DFT results

tetragonal Cd3Se4Sn in #121 (-1% strain applied along the [100] axis) was studied in DFT-PBEsol, where its elastic strain energy equals 0.150 meV per atom and its uniaxial stress (tension positive) equals -0.155 GPa. Within PET-OMat-S (machine-learned potential), CsCl-type CoSi in #221 ((001) in-plane biaxial strain of -1.5%) is found to have an elastic strain energy of 0.121 meV per atom and a mean biaxial stress (tension positive) of 0.042 GPa.